DFT results

| compound | space group | theory | result |
|---|---|---|---|
| Ir3NiCa2Si4 | #115 | r2SCAN | plasma frequency 4.04 eV; rms Fermi velocity 4.04 ×10⁵ m/s; resistivity times mean free path 13.4 ×10⁻¹⁶ Ω m²; lowest plasma frequency 2.31 eV; highest plasma frequency 4.67 eV; resistivity times mean free path along best axis 10.3 ×10⁻¹⁶ Ω m² |
| Y3CaBa3Te8 | #166 | r²SCAN+rVV10 | plasma frequency 2.12 eV; rms Fermi velocity 5.11 ×10⁵ m/s; resistivity times mean free path 56.2 ×10⁻¹⁶ Ω m²; lowest plasma frequency 2.06 eV; highest plasma frequency 2.15 eV; resistivity times mean free path along best axis 54.9 ×10⁻¹⁶ Ω m² |
| Cu3AsF12 | #229 | r2SCAN | plasma frequency 1.10 eV; rms Fermi velocity 1.26 ×10⁵ m/s; resistivity times mean free path 51.8 ×10⁻¹⁶ Ω m² |
| InZr2HfN | #123 | r2SCAN | plasma frequency 1.95 eV; rms Fermi velocity 2.01 ×10⁵ m/s; resistivity times mean free path 28.2 ×10⁻¹⁶ Ω m²; lowest plasma frequency 1.58 eV; highest plasma frequency 2.11 eV; resistivity times mean free path along best axis 25.1 ×10⁻¹⁶ Ω m² |
| AlCo5Mg2B2 | #127 | r2SCAN | plasma frequency 3.48 eV; rms Fermi velocity 3.42 ×10⁵ m/s; resistivity times mean free path 15.1 ×10⁻¹⁶ Ω m²; lowest plasma frequency 2.53 eV; highest plasma frequency 4.84 eV; resistivity times mean free path along best axis 8.10 ×10⁻¹⁶ Ω m² |
| Ru2Hf3 | #123 | r2SCAN | plasma frequency 3.49 eV; rms Fermi velocity 4.08 ×10⁵ m/s; resistivity times mean free path 19.3 ×10⁻¹⁶ Ω m²; lowest plasma frequency 2.49 eV; highest plasma frequency 3.90 eV; resistivity times mean free path along best axis 15.5 ×10⁻¹⁶ Ω m² |
| ZnCu2Sc6 | #71 | r2SCAN | plasma frequency 1.51 eV; rms Fermi velocity 1.56 ×10⁵ m/s; resistivity times mean free path 37.3 ×10⁻¹⁶ Ω m²; lowest plasma frequency 1.31 eV; highest plasma frequency 1.72 eV; resistivity times mean free path along best axis 30.4 ×10⁻¹⁶ Ω m² |
| Y2Au3Zn6 | P-62m | r2SCAN | plasma frequency 4.65 eV; rms Fermi velocity 5.49 ×10⁵ m/s; resistivity times mean free path 13.6 ×10⁻¹⁶ Ω m²; lowest plasma frequency 3.83 eV; highest plasma frequency 5.95 eV; resistivity times mean free path along best axis 8.41 ×10⁻¹⁶ Ω m² |
| Fe3V3C | #227 | r2SCAN | plasma frequency 2.19 eV; rms Fermi velocity 1.70 ×10⁵ m/s; resistivity times mean free path 18.9 ×10⁻¹⁶ Ω m²; spin polarisation of current 3 % |
| AlCo3Fe5Nb3 | #156 | r2SCAN | plasma frequency 1.77 eV; rms Fermi velocity 1.26 ×10⁵ m/s; resistivity times mean free path 21.9 ×10⁻¹⁶ Ω m²; lowest plasma frequency 1.73 eV; highest plasma frequency 1.78 eV; resistivity times mean free path along best axis 21.4 ×10⁻¹⁶ Ω m² |
| LaCaSb | #139 | r²SCAN+rVV10 | plasma frequency 2.27 eV; rms Fermi velocity 3.74 ×10⁵ m/s; resistivity times mean free path 36.2 ×10⁻¹⁶ Ω m²; lowest plasma frequency 0.98 eV; highest plasma frequency 2.70 eV; resistivity times mean free path along best axis 25.6 ×10⁻¹⁶ Ω m² |
| Zn4PtMg | #191 | r2SCAN | plasma frequency 7.09 eV; rms Fermi velocity 11.2 ×10⁵ m/s; resistivity times mean free path 11.3 ×10⁻¹⁶ Ω m²; lowest plasma frequency 5.67 eV; highest plasma frequency 7.71 eV; resistivity times mean free path along best axis 9.74 ×10⁻¹⁶ Ω m² |
| RbCu4P2 | R-3m | r2SCAN | plasma frequency 3.99 eV; rms Fermi velocity 6.77 ×10⁵ m/s; resistivity times mean free path 22.2 ×10⁻¹⁶ Ω m²; lowest plasma frequency 0.22 eV; highest plasma frequency 4.89 eV; resistivity times mean free path along best axis 14.8 ×10⁻¹⁶ Ω m² |
| CuRhHfMg | #216 | r2SCAN | plasma frequency 5.57 eV; rms Fermi velocity 5.55 ×10⁵ m/s; resistivity times mean free path 9.06 ×10⁻¹⁶ Ω m² |
| InMn2CrN | #123 | r2SCAN | plasma frequency 2.24 eV; rms Fermi velocity 2.31 ×10⁵ m/s; resistivity times mean free path 25.4 ×10⁻¹⁶ Ω m²; lowest plasma frequency 2.18 eV; highest plasma frequency 2.35 eV; resistivity times mean free path along best axis 20.4 ×10⁻¹⁶ Ω m² |
| AlPdRuSc | #47 | r2SCAN | plasma frequency 2.88 eV; rms Fermi velocity 5.10 ×10⁵ m/s; resistivity times mean free path 32.3 ×10⁻¹⁶ Ω m²; lowest plasma frequency 2.66 eV; highest plasma frequency 3.11 eV; resistivity times mean free path along best axis 28.5 ×10⁻¹⁶ Ω m² |
| Ga2Zn2Mg2Ca | #166 | r2SCAN | plasma frequency 4.39 eV; rms Fermi velocity 8.06 ×10⁵ m/s; resistivity times mean free path 21.1 ×10⁻¹⁶ Ω m²; lowest plasma frequency 3.34 eV; highest plasma frequency 4.83 eV; resistivity times mean free path along best axis 18.2 ×10⁻¹⁶ Ω m² |
| filled skutterudite Os4LaSb12 | - | r2SCAN | plasma frequency 1.84 eV; rms Fermi velocity 2.23 ×10⁵ m/s; resistivity times mean free path 38.0 ×10⁻¹⁶ Ω m² |
| ZnAu2Sc3 | #164 | r2SCAN | plasma frequency 3.58 eV; rms Fermi velocity 3.87 ×10⁵ m/s; resistivity times mean free path 15.8 ×10⁻¹⁶ Ω m²; lowest plasma frequency 2.99 eV; highest plasma frequency 3.85 eV; resistivity times mean free path along best axis 14.2 ×10⁻¹⁶ Ω m² |
| MnZr3B7 | #63 | r2SCAN | plasma frequency 3.00 eV; rms Fermi velocity 4.10 ×10⁵ m/s; resistivity times mean free path 23.6 ×10⁻¹⁶ Ω m²; lowest plasma frequency 2.76 eV; highest plasma frequency 3.31 eV; resistivity times mean free path along best axis 20.1 ×10⁻¹⁶ Ω m² |
| Co2ScP2 | #129 | r2SCAN | plasma frequency 4.19 eV; rms Fermi velocity 4.34 ×10⁵ m/s; resistivity times mean free path 12.6 ×10⁻¹⁶ Ω m²; lowest plasma frequency 3.07 eV; highest plasma frequency 4.65 eV; resistivity times mean free path along best axis 10.3 ×10⁻¹⁶ Ω m² |
| RhCa3N3 | #176 | r2SCAN | plasma frequency 1.20 eV; rms Fermi velocity 1.24 ×10⁵ m/s; resistivity times mean free path 45.7 ×10⁻¹⁶ Ω m²; lowest plasma frequency 0.85 eV; highest plasma frequency 1.70 eV; resistivity times mean free path along best axis 23.0 ×10⁻¹⁶ Ω m² |
| NdRuSi2 | P21/m | r2SCAN | plasma frequency 3.66 eV; rms Fermi velocity 4.79 ×10⁵ m/s; resistivity times mean free path 20.4 ×10⁻¹⁶ Ω m²; lowest plasma frequency 2.97 eV; highest plasma frequency 4.03 eV; resistivity times mean free path along best axis 16.6 ×10⁻¹⁶ Ω m² |
| Zn2Pt9Mn | #123 | r2SCAN | plasma frequency 5.13 eV; rms Fermi velocity 4.35 ×10⁵ m/s; resistivity times mean free path 8.97 ×10⁻¹⁶ Ω m²; lowest plasma frequency 4.58 eV; highest plasma frequency 5.39 eV; resistivity times mean free path along best axis 8.23 ×10⁻¹⁶ Ω m² |
| La2Ru5B4 | Fmmm | r2SCAN | plasma frequency 2.92 eV; rms Fermi velocity 2.71 ×10⁵ m/s; resistivity times mean free path 17.1 ×10⁻¹⁶ Ω m²; lowest plasma frequency 2.64 eV; highest plasma frequency 3.19 eV; resistivity times mean free path along best axis 15.4 ×10⁻¹⁶ Ω m² |
| W3Nb4 | #8 | r2SCAN | plasma frequency 6.48 eV; rms Fermi velocity 6.03 ×10⁵ m/s; resistivity times mean free path 7.82 ×10⁻¹⁶ Ω m²; lowest plasma frequency 5.63 eV; highest plasma frequency 7.43 eV; resistivity times mean free path along best axis 5.91 ×10⁻¹⁶ Ω m² |
| Gd2CI | #194 | r2SCAN | plasma frequency 2.19 eV; rms Fermi velocity 4.05 ×10⁵ m/s; resistivity times mean free path 45.8 ×10⁻¹⁶ Ω m²; lowest plasma frequency 1.24 eV; highest plasma frequency 2.53 eV; resistivity times mean free path along best axis 34.8 ×10⁻¹⁶ Ω m² |
| AuPtSr4 | #123 | r2SCAN | plasma frequency 3.08 eV; rms Fermi velocity 4.44 ×10⁵ m/s; resistivity times mean free path 25.0 ×10⁻¹⁶ Ω m²; lowest plasma frequency 3.00 eV; highest plasma frequency 3.23 eV; resistivity times mean free path along best axis 23.7 ×10⁻¹⁶ Ω m² |
| LaYGe2 | Amm2 | r2SCAN | plasma frequency 3.19 eV; rms Fermi velocity 4.24 ×10⁵ m/s; resistivity times mean free path 21.5 ×10⁻¹⁶ Ω m²; lowest plasma frequency 1.89 eV; highest plasma frequency 4.53 eV; resistivity times mean free path along best axis 10.6 ×10⁻¹⁶ Ω m² |
| Y4CuS3 | Cmmm | r2SCAN | plasma frequency 3.10 eV; rms Fermi velocity 3.46 ×10⁵ m/s; resistivity times mean free path 20.1 ×10⁻¹⁶ Ω m²; lowest plasma frequency 2.87 eV; highest plasma frequency 3.42 eV; resistivity times mean free path along best axis 17.5 ×10⁻¹⁶ Ω m² |
| AlIn4Mg15 | #123 | r2SCAN | plasma frequency 7.35 eV; rms Fermi velocity 10.9 ×10⁵ m/s; resistivity times mean free path 10.3 ×10⁻¹⁶ Ω m²; lowest plasma frequency 7.03 eV; highest plasma frequency 7.50 eV; resistivity times mean free path along best axis 9.93 ×10⁻¹⁶ Ω m² |
| Ir2BaB2 | #139 | r2SCAN | plasma frequency 3.24 eV; rms Fermi velocity 5.60 ×10⁵ m/s; resistivity times mean free path 27.4 ×10⁻¹⁶ Ω m²; lowest plasma frequency 2.60 eV; highest plasma frequency 3.51 eV; resistivity times mean free path along best axis 23.4 ×10⁻¹⁶ Ω m² |